Crystal, Symmetry, Method, Directionally averaged linear coefficient of thermal expansion (CTE) at room temperature [ppm/K], Mean Gruneisen parameter ⟨γ⟩ (300 K), Isobaric heat capacity Cp at room temperature [J/(mol K)], Entropy (298.15 K) [J/(mol K)]
TaW2N3, R32, GGA-PBEsol, 6.091, 2.197, 122.16, 125.88
MoIr3, Pm-3m, r²SCAN, 6.894, 2.678, 99.20, 139.36
Ta4As5P3, P1, PET-OMAD-S (machine-learned potential), 6.191, 1.187, 275.5, 339.6
V5WN6, P-62m, r²SCAN, 4.444, 1.523, 202.8, 137.8